First-principles data

compound  space group  functional  net moment [μB/formula unit]
PtSc₂Si₆  Cmmm, #65  r²SCAN  0.00